{"compound": "ScRh2Si2", "space_group": "I4/mmm", "method": "r2SCAN meta-GGA", "unit cell volume [Å³]": 153.9, "number of atoms in the cell": 10}
{"compound": "tantalum boride (TaB)", "space_group": "Fm3̄m, cubic", "method": "MS1", "unit cell volume [Å³]": 95.38, "number of atoms in the cell": 8}
{"compound": "magnesium zinc telluride (MgZn₂Te₃)", "space_group": "Cm, monoclinic", "method": "DFT (PBEsol)", "unit cell volume [Å³]": 713.0, "number of formula units Z": 4}
{"compound": "lithium rhenium oxide (LiReO₃)", "space_group": "Pccn, orthorhombic", "method": "r2SCAN meta-GGA", "unit cell volume [Å³]": 366.4, "number of atoms in the cell": 40, "volume per atom [Å³]": 9.160}
{"compound": "titanium sulfide (TiS₂)", "space_group": "C2/m, monoclinic", "method": "r2SCAN meta-GGA", "unit cell volume [Å³]": 530.3, "number of formula units Z": 8, "volume per atom [Å³]": 22.10}
{"compound": "Al₅GaN₅Sb", "space_group": "P3m1, trigonal", "method": "rev-vdW-DF2", "unit cell volume (Z = 1) [Å³]": 159.0}
{"compound": "FePd", "space_group": "P-6m2", "method": "rVV10", "unit cell volume [Å³]": 28.38, "number of atoms in the cell": 2}
{"compound": "yttrium zirconium phosphide (Y₂ZrP₃)", "space_group": "I4/mmm, tetragonal", "method": "PET-OMat-S (machine-learned potential)", "unit cell volume [Å³]": 253.4, "number of atoms in the cell": 12, "volume per atom [Å³]": 21.12}
{"compound": "V-W compound VW", "space_group": "Fd3̄m, cubic", "method": "DFT (PBEsol)", "unit cell volume (Z = 8) [Å³]": 229.7}
{"compound": "Ti-Be-Bi compound Ti₄BeBi₂", "space_group": "I4/mcm, tetragonal", "method": "r2SCAN meta-GGA", "unit cell volume [Å³]": 541.0, "number of atoms in the cell": 28}
{"compound": "Ru-Al compound RuAl₃", "space_group": "P6₃/mmc, hexagonal", "method": "r2SCAN meta-GGA", "unit cell volume [Å³]": 121.8, "number of atoms in the cell": 8}
{"compound": "potassium lanthanum ruthenium oxide (KLaRu₂O₆)", "space_group": "P4/mmm, tetragonal", "method": "DFT (PBEsol)", "unit cell volume (Z = 1) [Å³]": 119.2}